Task: estimate the r²SCAN result for Ag₂Sb₂MnS₆ in C2/m.
Answer: magnetic moment 0.41 μB per atom

Task: estimate the r2SCAN+rVV10 with HSE06 band edges result for tetragonal Si₃Ge(112) [diamond structure (110)] grown on perovskite PrScO₃(100) (remark: 4f levels left out).
Answer: valence offset (film less substrate) 3.73 eV and conduction offset (film less substrate) -1.51 eV

Q: What does GGA-PBEsol give for the (10-12) surface of Mn2GeC in P63/mmc?
A: The surface energy is 1.85 J/m².

Task: estimate the HSE06 with spin–orbit coupling result for BaSrGe in Pnma.
Answer: undoped conductivity over relaxation time (c, 300 K) 0.00040 ×10¹⁸ per Ω m s, undoped conductivity over relaxation time (c, 600 K) 0.037 ×10¹⁸ per Ω m s and undoped conductivity over relaxation time (c, 900 K) 0.23 ×10¹⁸ per Ω m s

Task: estimate the r2SCAN+U result for Fe₃(BO₃)₂ in Pnnm.
Answer: hole mass (along c) 8.2 m_e and hole mass (along a) 11 m_e

Task: estimate the r2SCAN+rVV10 shifted to the HSE06 gap result for Cs₄Re₆(CN)₄S₉ in P-1.
Answer: refractive index at long wavelengths 2.40, electronic permittivity 5.74, refractive index at 589 nm 2.68, birefringence at long wavelengths 0.158, birefringence at 589 nm 0.490 and onset of direct absorption at 1 per μm 2.32 eV

Task: estimate the PET-OMat-S (machine-learned potential) result for Ti₂Pt₂CoCu₃ in Pm.
Answer: shear modulus (Hill average) 66.96 GPa, Young's modulus (Hill average) 178.1 GPa, highest zone-centre vibration of the computed cell 268.5 cm⁻¹, energy of mixing from TiPtCu2 and TiPtCo2 in the P21/m structure 12.96 meV/atom, Poisson's ratio (Hill average) 0.330 and longitudinal speed of sound in a polycrystal 4.837 km/s

Task: estimate the r²SCAN result for Mg₂TiCo₅B₂ in P4/mbm.
Answer: absorption of a small sphere in water (400 to 700 nm) 14 μm²/μm³ and absorption of a small sphere in water (700 to 1350 nm) 5.3 μm²/μm³

Q: What does r²SCAN give for SrZnGaAl₂ in I4mm?
A: The mean Bader basin volume (Sr) is 18.8 Å³, the mean Bader basin volume (Zn) is 24.3 Å³, the mean Bader basin volume (Ga) is 28.4 Å³ and the mean Bader basin volume (Al) is 15.4 Å³.

Task: estimate the r2SCAN+rVV10 result for CuRuO5 in P2/m.
Answer: density 5.31 g/cm³, energy above competing phases 43 meV/atom and cohesive energy 4.34 eV/atom

Q: What does r²SCAN give for Ca₂NiSi₃ in P-62m?
A: The formation energy is -0.52 eV per atom.

Q: What does r²SCAN give for Ni₅Pt₆ in P2/m?
A: The states at Fermi level with spin-orbit coupling is 0.89 per eV per atom and the cohesive energy with spin-orbit coupling is 4.92 eV/atom.

Task: estimate the r2SCAN+rVV10 result for Rb₂MnTe₂ in Ibam.
Answer: bulk over shear modulus 2.70, longitudinal sound speed 2.65 km/s, transverse sound speed 1.32 km/s, mean sound speed 1.48 km/s, Debye temperature 130 K and minimum lattice thermal conductivity 0.26 W/(m K)

Q: What does GGA-PBEsol give for Zr₂MoN₂ in I4/mmm?
A: The formation energy is -1.53 eV per atom.

Task: estimate the r²SCAN result for a (001) slab of Ge₃AsP in C2/m.
Answer: surface energy 0.56 J/m²

Q: What does r2SCAN+U, scaled to measurement give for Sr₃(BO₃)₂ in R-3c?
A: The energy of Mn²⁺'s emission from r2SCAN+U is 2.29 eV.

Q: What does r²SCAN give for LiBa₃Ru₂O₉ in Cmcm?
A: The Neel temperature is 195 K, the mean field temperature is 323 K, the magnon bandwidth is 105 meV and the slowest magnon speed is 13 km/s.

Task: estimate the HSE06 result for GdMgFe₂O₆ in P1.
Answer: sizes of the largest moments within atomic spheres (Gd) 6.86 μB, sizes of the largest moments within atomic spheres (Fe) 3.93 μB and sizes of the largest moments within atomic spheres (O) 0.14 μB

Task: estimate the r²SCAN result for LaCuMg₂Se₄ in Cmcm.
Answer: field gradient Vzz (La) -8.51 ×10²¹ V/m², field gradient's asymmetry (La) 0.34, quadrupole coupling size (La) 42.4 MHz, highest NQR line (La) 8.97 MHz, field gradient Vzz (Cu) 1.11 ×10²¹ V/m² and field gradient's asymmetry (Cu) 0.47

Q: What does r²SCAN give for La₅PdAg₄ in P4/mmm?
A: The wavelength (dip in reflectance) is 610 nm and the reflectance (dip in reflectance) is 43 %.

Task: estimate the r2SCAN+rVV10 result for C₂₆H₃₆N₂O₁₂Zn₃ in P-1.
Answer: field gradient Vzz (N) -5.21 ×10²¹ V/m², field gradient's asymmetry (N) 0.08, quadrupole coupling size (N) 2.57 MHz and highest NQR line (N) 1.98 MHz

Task: estimate the r²SCAN result for Sr₂In₂Bi in Cmmm.
Answer: volume 32.6 Å³ per atom

Q: What does r2SCAN+U give for Li₅FeF₈ in Cmmm?
A: The energy above hull is 47 meV/atom and the density is 2.91 g/cm³.

Q: What does r2SCAN+rVV10 give for AlTe in P-6m2?
A: The bulk over shear modulus is 1.59, the longitudinal sound speed is 3.35 km/s, the transverse sound speed is 1.96 km/s, the mean sound speed is 2.17 km/s, the Debye temperature is 205 K and the minimum lattice thermal conductivity is 0.41 W/(m K).